DFT results

According to DFT (PBEsol), PbBa2S3 (P-3m1) (P-3m1 ordering, 17% unlike pairs) has a total energy minus that of the P-3m1 configuration in which 33% of pairs are unlike of 0.631 meV per atom.